DFT (r2SCAN) run on CdGeO3 ilmenite finished: bulk-to-shear modulus ratio = 2.90, longitudinal speed of sound = 6.13 km/s, transverse sound velocity = 2.98 km/s, mean sound speed = 3.35 km/s, characteristic Debye temperature Θ = 444 K, κ_min = 1.3 W m-1 K-1 [observed: CdGeO3 (garnet): longitudinal speed of sound 5.77 km/s (polycrystal, sample density 6.50 g/cm3), transverse speed of sound 2.95 km/s (polycrystal, sample density 6.50 g/cm3)]
r²SCAN+rVV10 run on LiMgScBr6 in P-31c finished: magnitude of C_Q(Mg) = 0.038 MHz, highest NQR transition frequency for Mg = 0.011 MHz, EFG V_zz (Sc) = 0.055 ×10²¹ V/m², η of the EFG at Sc = 0.00, magnitude of C_Q(Sc) = 0.293 MHz, highest NQR transition frequency for Sc = 0.063 MHz
DFT (r2SCAN) run on In2SeS2 in Fddd finished: volume = 24.1 Å3/atom
DFT (r2SCAN) run on Fe3SnGe in R-3m finished: magnetization = 1.09 T, spin polarization at the Fermi level = -17 %
DFT (r2SCAN) run on Fe2NiRh in I4/mmm finished: product of resistivity and electron mean free path along the least favourable axis = 8.27 ×10⁻¹⁶ Ω m², spin polarization P of the electric current = 46 %
DFT (r2SCAN) run on Mn2Rh3Ga in Cmmm finished: EFG V_zz (Ga) = -0.69 ×10²¹ V/m², η of the EFG at Ga = 0.33, magnitude of C_Q(Ga) = 2.84 MHz, highest NQR transition frequency for Ga = 1.45 MHz
DFT (r2SCAN) run on ZnCo3S4 in P-4m2 finished: computed energy band gap = 0.98 eV
DFT (r2SCAN) run on Y6MnGe2S14 in P3 finished: net magnetic moment μ = 0.00 μ_B/atom
DFT (r2SCAN) run on Bi2NaSb3O11 in Pn-3 finished: Bi 6s orbital occupancy per atom = 1.8, band center ε_6s − E_VBM of occupied Bi states = -7.71 eV, Bi 6p orbital occupancy per atom = 1.3, band center ε_6p − E_VBM of occupied Bi states = -2.79 eV, Sb 5s orbital occupancy per atom = 0.7, band center ε_5s − E_VBM of occupied Sb states = -8.11 eV
hybrid DFT (HSE06) run on beta-Ga2O3 in C2/m, F_{O}-C_{O} (remark: C_O–F_O(+5) may not be converged) finished: E_b (C_{O}[4+] + F_{O}[1+] ⇌ (C_{O}–F_{O})[5+], positive = bound) = -1.19 eV
DFT (r2SCAN) run on LiMgN2H18B3 in P63/m finished: highest linear electro-optical (Pockels) coefficient = 0.00 pm/V, largest product of the cubed refractive index and the Pockels coefficient = 0.00 pm/V, largest n³r divided by the dielectric constant along the field = 0.00 pm/V
r²SCAN+rVV10 run on GeTeSe4 in P21/m finished: density = 5.18 g/cm³, formation energy with respect to competing phases = 29 meV atom⁻¹, E_coh per atom = 3.02 eV/atom
hybrid DFT (HSE06) run on Heusler AlCu2Ti, Ag_{Cu}, site fraction 1/16 finished: DOS within ~0.4 eV of E_F = 0.320 states/eV per atom
r²SCAN+U run on SnCrO2 in R-3m finished: local magnetic moment on Cr = 2.51 Bohr magnetons
r²SCAN+rVV10 run on Mg2Cd3TeS4 in I-4m2 (remark: without LO-TO splitting) finished: maximum zone-center phonon frequency (no LO-TO splitting) = 365 cm-1
DFT (r2SCAN) run on Mg2Yb in P63/mmc finished: product of resistivity and electron mean free path along the least favourable axis = 16.5 ×10⁻¹⁶ Ω m²
DFT (r2SCAN) run on Sr2Ge in P63/mmc finished: abs. cross section per particle volume (small sphere in water, 400–700 nm) = 17 μm²/μm³, abs. cross section per particle volume (small sphere in water, 700–1350 nm) = 3.0 μm²/μm³
r²SCAN with hybrid band edges run on amorphous Zn0.8Tm0.2O0.94N0.1 on GaN (remark: a learned potential made the glass; 4f levels left out) finished: VBO (barrier for holes) = 0.13 eV
r²SCAN+rVV10 shifted to the HSE06 gap run on SnCa5Te6 in C2/m finished: refractive index in the long-wavelength limit = 2.69, optical permittivity ε_opt = 7.22, n(589 nm) = 2.97, static electronic birefringence = 0.003, Δn at 589 nm = 0.007, lowest photon energy with direct absorption coefficient α_dir ≥ 1 μm⁻¹ = 2.85 eV
r²SCAN+rVV10 run on Nb2Ba3S9 in P21/c finished: Ba 5p orbital occupancy per atom = 6.0, band center ε_5p − E_VBM of occupied Ba states = -12.16 eV, Nb 4d orbital occupancy per atom = 3.9, S 3p orbital occupancy per atom = 4.7, band center ε_3p − E_VBM of occupied S states = -2.01 eV
r²SCAN with HSE06 band edges run on NbB/Ge(111) stack (remark: this method failed its lab check) finished: n-SBH = 0.63 eV, p-SBH = 0.03 eV
r²SCAN+rVV10 run on VCs3O3S in P21/m finished: EFG V_zz (V) = 4.40 ×10²¹ V/m², η of the EFG at V = 0.12, magnitude of C_Q(V) = 5.53 MHz, highest NQR transition frequency for V = 1.18 MHz, EFG V_zz (S) = 3.71 ×10²¹ V/m², η of the EFG at S = 0.05
DFT (r2SCAN) run on A15 Cr3Ge, Pt_{Ge}, site fraction 1/8 finished: DOS within ~0.4 eV of E_F = 0.748 states/eV per atom
r²SCAN+rVV10 run on chalcopyrite AlAgTe2 finished: ΔE (α-NaFeO2 type − this phase) = 123 meV atom⁻¹
r²SCAN with HSE06 band edges run on triclinic W2La2O9, Cl_{O}, 2i, frac. coords. 0.23 0.82 0.09, growth conditions minimizing the defect's E_form (remark: further charges may be stable) finished: ΔE_f(q = +1) with the Fermi energy at the VBM = -2.03 eV, ΔE_f(q = 0) with the Fermi energy at the VBM = 1.54 eV
DFT (r2SCAN) run on In2B2NSb3 in P3m1 finished: volume = 21.6 Å3/atom
hybrid DFT (HSE06) run on InGaZnO4 in P2/m, N on O's site next to a vacancy of Ga, an ordered alloy (remark: the host may rearrange around N_O–v_Ga(+1); the host may rearrange around v_Ga(0); v_Ga can rearrange into a lower defect) finished: E_b (N_{O}[1+] + v_{Ga}[0] ⇌ (N_{O}–v_{Ga})[1+], positive = bound) = 5.26 eV
M06-2X run on AlSiSb in P3m1 finished: computed E_g (direct) = 2.503 eV
DFT (r2SCAN) run on Al3BaSi in I4mm finished: density of electronic states at ε_F = 0.31 per eV per atom
r²SCAN+rVV10 run on Gd3CI3 in P21/m finished: CBM effective mass = 0.47 m_e
DFT (PBEsol) run on VAlO4 in Fd-3m (remark: without LO-TO splitting) finished: maximum zone-center phonon frequency (no LO-TO splitting) = 974 cm-1
hybrid DFT (HSE06) run on Mo5W2Zr in I4/mmm, using the TaW2Mo5 cell parameters finished: lowest zone-centre optic mode frequency (negative when imaginary) = 126.6 cm-1